* MoFe2B4 in Immm, +1% biaxial strain in the (001) plane: DFT (r2SCAN) calculated VBM–CBM gap 0.0 eV
* wurtzite BP in P63mc, no. 186: DD-RSH-CAM (remark: doubtful: the step to a band edge, which was taken from another method's bands, may not hold here) calculated VBM–CBM gap 1.8 eV; vs lab value: BP (F-43m): band gap 2.0 eV (298 K)
* monoclinic Na3BN2 in P21/c, no. 14: DFT (r2SCAN) calculated VBM–CBM gap 2.2 eV
* monoclinic Co2FeF6 in C2/m, no. 12: hybrid DFT (HSE06) calculated VBM–CBM gap 3.5 eV
* trigonal Zr2HfC2N in P-3m1, no. 164, on the lattice of Zr2NbC2N: DFT (PBEsol) calculated VBM–CBM gap 0.0 eV
* tetragonal Hf3MnPd12 in P4/mmm, no. 123, +3% shear strain between [001] and [110]: HISS calculated VBM–CBM gap 0.0 eV
* Ba4RhAsBrCl in P2/m: hybrid DFT (HSE06) calculated VBM–CBM gap 1.2 eV
* monoclinic Ca3MgPSbI2 in Pm, no. 6: DSH calculated VBM–CBM gap 1.8 eV
* orthorhombic BaY2S4 in Pnma, no. 62: hybrid DFT (HSE06) calculated VBM–CBM gap 2.6 eV
* zinc-blende BeSe in F-43m: hybrid DFT (HSE06) calculated VBM–CBM gap 3.5 eV; vs lab value: band gap 4.0 eV
* Pt7Ni in Fm-3m: AM05 calculated VBM–CBM gap 0.0 eV
* Zr2N2O in I4/mmm: DFT (PBEsol) calculated VBM–CBM gap 1.5 eV